Formula, Space group, Theory, Result
NaYOsH6, F-43m, PBEsol+D3(BJ), conventional cell volume (Z = 4) 326.8 Å³; volume per atom 9.078 Å³
MnP-type rhodium germanide, -, r2SCAN-L, volume of the conventional unit cell 123.2 Å³; number of atoms in the cell 8
cubic Laves phase NdIr2, -, PBEsol, conventional cell volume 438.2 Å³; number of atoms in the cell 24
monoclinic Ca2MnFe3C4, No. 5, PBEsol, unit cell volume 219.5 Å³; number of formula units Z 2